Formula; Space group; Case; Method; Median phonon mean free path for heat conduction [nm]; Median heat-carrier speed [km/s]; Median τ of heat-carrying phonons [ps]
trirutile-type NiO6Sb2; -; at 600 K; r²SCAN+U; 41; 3.8; 9.7
Na2AgF4; P21/c; at 300 K; DFT-r2SCAN; 11; 2.0; 5.0
Ba4InO8Sb; No. 65; at 300 K; DFT-r2SCAN; 32; 2.6; 10
GeP2; No. 55; at 600 K; r²SCAN+rVV10; 40; 2.4; 13
GeO8Zr3; No. 121; at 600 K; DFT-r2SCAN; 3.9; 3.5; 1.0
BCuSe2; No. 12; at 300 K; DFT-r2SCAN; 6.9; 1.8; 3.9
InO(OH); Pmn21; at 300 K; DFT-r2SCAN; 56; 3.0; 18
delta-O3W; -; at 300 K; DFT-r2SCAN; 15; 2.8; 4.9